Simulation summary

Crystal  Space group  Functional  Unit-cell volume (hexagonal axes) [Å³]  Number of formula units Z  Volume per atom [Å³]
rhombohedral Lu2(CN2)3  #167  DFT-r2SCAN  1012  6  15.33